Computed values

Compound & Symmetry & Theory & Result \\
\hline
Ti4Ir5Cu & P4/mmm & r2SCAN meta-GGA & lightness in the CIE L*a*b* color space 78; CIELAB a* -1; CIELAB b* -2; C* (CIELAB color) 2 \\
ZrVSn & I4/mmm, No. 139 & r2SCAN meta-GGA & lightness in the CIE L*a*b* color space 77; CIELAB a* 0.00; CIELAB b* 1; C* (CIELAB color) 2 \\
BaCaPdAu & R3m, No. 160 & r2SCAN meta-GGA & lightness in the CIE L*a*b* color space 75; CIELAB a* 9; CIELAB b* 3; C* (CIELAB color) 10 \\
praseodymium cobalt germanide (PrCo2Ge2) & I4/mmm, tetragonal & r2SCAN meta-GGA & lightness in the CIE L*a*b* color space 72; CIELAB a* -2; CIELAB b* 4 \\
Th3Al2C2 & I4/mmm & r2SCAN meta-GGA & lightness in the CIE L*a*b* color space 79; CIELAB a* -1; CIELAB b* 6; C* (CIELAB color) 6 \\
Sc3Rh2Ga9 & Immm & r2SCAN meta-GGA & lightness in the CIE L*a*b* color space 80; CIELAB a* -2; CIELAB b* 4; C* (CIELAB color) 4 \\
Cs$_{2}$YZn$_{3}$F$_{12}$ & R-3m, No. 166 & r2SCAN meta-GGA & lightness in the CIE L*a*b* color space 16; CIELAB a* 5; CIELAB b* -1; C* (CIELAB color) 5 \\
Zr$_{2}$Ti & Cmcm, No. 63 & r2SCAN meta-GGA & lightness in the CIE L*a*b* color space 82; CIELAB a* 0.00; CIELAB b* 0.00; C* (CIELAB color) 0.00 \\
vasilite (Pd$_{16}$S$_{7}$) & - & r2SCAN meta-GGA & lightness in the CIE L*a*b* color space 73; CIELAB a* -2; CIELAB b* 7; C* (CIELAB color) 8 \\
HfNi$_{2}$Cu & Pmmn, No. 59 & r2SCAN meta-GGA & lightness in the CIE L*a*b* color space 78; CIELAB a* 1; CIELAB b* 2; C* (CIELAB color) 2 \\
LaRuGa$_{6}$ & P4/mmm, No. 123 & r2SCAN meta-GGA & lightness in the CIE L*a*b* color space 77; CIELAB a* 0.00; CIELAB b* -1; C* (CIELAB color) 1 \\
TaMo$_{7}$ & Pmmm, No. 47 & r2SCAN meta-GGA & lightness in the CIE L*a*b* color space 81; CIELAB a* 0.00; CIELAB b* -1; C* (CIELAB color) 1 \\
V2P & P-62m & r2SCAN meta-GGA & lightness in the CIE L*a*b* color space 81; CIELAB a* 3; CIELAB b* 1; C* (CIELAB color) 3 \\
CaSc$_{2}$Pd$_{9}$ & R-3m, No. 166 & r2SCAN meta-GGA & lightness in the CIE L*a*b* color space 80; CIELAB a* 2; CIELAB b* 3; C* (CIELAB color) 4 \\
EuZrS3 & Pnma & r2SCAN meta-GGA & lightness in the CIE L*a*b* color space 58; CIELAB a* 0.00; CIELAB b* -9; C* (CIELAB color) 9 \\
Ca$_{3}$Mg$_{4}$Pd$_{4}$ & Immm, No. 71 & r2SCAN meta-GGA & lightness in the CIE L*a*b* color space 86; CIELAB a* -1; CIELAB b* 11; C* (CIELAB color) 11 \\
CaLa$_{4}$Y$_{3}$S$_{8}$ & R-3m, No. 166 & r2SCAN meta-GGA & lightness in the CIE L*a*b* color space 67; CIELAB a* 12; CIELAB b* 25; C* (CIELAB color) 28 \\
Ni$_{3}$Pd & I4/mmm, No. 139 & r2SCAN meta-GGA & lightness in the CIE L*a*b* color space 88; CIELAB a* -3; CIELAB b* 3; C* (CIELAB color) 4 \\
NiPd$_{2}$Zn$_{3}$ & P4/mmm, No. 123 & r2SCAN meta-GGA & lightness in the CIE L*a*b* color space 79; CIELAB a* 3; CIELAB b* 3; C* (CIELAB color) 5 \\
YTaRu$_{2}$ & Fm-3m, No. 225 & r2SCAN meta-GGA & lightness in the CIE L*a*b* color space 76; CIELAB a* 3; CIELAB b* -1; C* (CIELAB color) 3 \\
Mg$_{2}$NiRh$_{2}$PdZn$_{2}$ & P-4m2, No. 115 & r2SCAN meta-GGA & lightness in the CIE L*a*b* color space 80; CIELAB a* 0.00; CIELAB b* 3; C* (CIELAB color) 3 \\
TiNiSi-type TiPtGe & - & r2SCAN meta-GGA & lightness in the CIE L*a*b* color space 77; CIELAB a* 0.00; CIELAB b* 3; C* (CIELAB color) 3 \\
Sr$_{3}$Pd$_{2}$Ge$_{3}$ & Cmcm, No. 63 & r2SCAN meta-GGA & lightness in the CIE L*a*b* color space 73; CIELAB a* 1; CIELAB b* 3; C* (CIELAB color) 3 \\
La$_{2}$YZnO & P4/mmm, No. 123 & r2SCAN meta-GGA & lightness in the CIE L*a*b* color space 83; CIELAB a* -2; CIELAB b* 3; C* (CIELAB color) 4 \\
Ta$_{2}$CrRh & P4/mmm, No. 123 & r2SCAN meta-GGA & lightness in the CIE L*a*b* color space 80; CIELAB a* 0.00; CIELAB b* 1; C* (CIELAB color) 1 \\
La$_{4}$As$_{2}$N$_{2}$Se & C2/m, No. 12 & r2SCAN+rVV10 & lightness in the CIE L*a*b* color space 62; CIELAB a* -2; CIELAB b* -3; C* (CIELAB color) 3 \\
Sc3ZrSn2N2 & P3m1 & r2SCAN meta-GGA & lightness in the CIE L*a*b* color space 77; CIELAB a* -3; CIELAB b* 2; C* (CIELAB color) 4 \\
Ca$_{2}$Ag$_{3}$In$_{2}$ & C2/m, No. 12 & r2SCAN meta-GGA & lightness in the CIE L*a*b* color space 88; CIELAB a* -1; CIELAB b* 7; C* (CIELAB color) 7 \\
Sc$_{3}$Pd$_{2}$Zn$_{4}$ & C2/m, No. 12 & r2SCAN meta-GGA & lightness in the CIE L*a*b* color space 77; CIELAB a* -3; CIELAB b* 3; C* (CIELAB color) 5 \\
Nb$_{2}$Fe$_{5}$SiB$_{2}$ & P4/mbm, No. 127 & r2SCAN meta-GGA & lightness in the CIE L*a*b* color space 79; CIELAB a* -1; CIELAB b* 0.00; C* (CIELAB color) 1 \\
Sc$_{3}$Pd$_{4}$Sn$_{4}$ & Immm, No. 71 & r2SCAN meta-GGA & lightness in the CIE L*a*b* color space 77; CIELAB a* -1; CIELAB b* 4; C* (CIELAB color) 4 \\
CrB-type ThPt & - & r2SCAN meta-GGA & lightness in the CIE L*a*b* color space 76; CIELAB a* 0.00; CIELAB b* 13; C* (CIELAB color) 13 \\